orthorhombic ordered GaAs0.75Sb0.25 (Pmm2) by DFT (r2SCAN) => softest optical mode frequency at q = 0 (negative if unstable) 58.53 cm⁻¹
orthorhombic LaTeBr (Pmmn) by r2SCAN+rVV10 => density ρ 4.90 g/cm3, E_compound − E_competing phases 112 meV per atom, cohesion energy 4.71 eV atom⁻¹
CoNi4As2 (Pnnm) by DFT (r2SCAN) => density ρ 8.31 g/cm3, cohesion energy 4.21 eV atom⁻¹, density of states at the Fermi level 0.50 per eV per atom
triclinic Cr3Li5O8 (P1), gap: HSE06, wavelength: 589, thickness: 500 by r2SCAN+U with independent particles and HSE06's gap, at long wavelengths => static refractive index in the independent-particle approximation 2.42, long-wavelength birefringence in the independent-particle approximation 0.318
cubic Ni2Pa (Fd-3m) by DFT (r2SCAN) => magnetic moment 0.00 μ_B/atom
Rb2NaInF6 (Fm-3m) by DFT (PBEsol) => compression modulus 42 GPa
tetragonal Hf3VGeBi (P4/nmm) by r2SCAN+rVV10 => mean atomic volume 20.8 A^3/atom
tetragonal Al3CuRh4 (P4/mmm) by DFT (r2SCAN) => formation energy from the elements -0.89 eV atom⁻¹
cubic BiAcF6 (Pm-3) by hybrid DFT (HSE06) => calculated Eg 5.79 eV
CsCl-type MgRh (Pm-3m) by isotropic Eliashberg theory in PBEsol => isotropic Migdal–Eliashberg critical temperature 0.0 K
LiPN2 (I-42d), +1% uniaxial strain along [100] by DFT (r2SCAN) => elastic strain energy 0.551 meV per atom, longitudinal stress in uniaxial tension (+) or compression (−) 2.082 GPa
triclinic Fe10Rb4O17 (P-1) by DFT (r2SCAN) => density ρ 4.48 g/cm3, E_compound − E_competing phases 50 meV per atom, cohesion energy 4.85 eV atom⁻¹, density of states at the Fermi level 0.17 per eV per atom
tetragonal RhTa (P4/mmm) by DFT (PBE) => density ρ 14.81 g/cm3, cohesion energy 7.41 eV atom⁻¹, density of states at the Fermi level 0.76 per eV per atom
tetragonal Mn2LaKGe2 (P4/nmm) by DFT (r2SCAN) => formation energy from the elements -0.44 eV atom⁻¹
trigonal PbGeCSi(11-20) surface (P3m1), film thickness 7.6 Å by DFT (PBEsol) => average nearest-neighbor distance 2.070 Å, extent of the slab's atomic coordinates along the surface normal 6.891 Å, minimum nearest-neighbour distance 1.768 Å
orthorhombic Gd2BaO4 (Cmcm) by DFT (r2SCAN) => formation energy from the elements -3.44 eV atom⁻¹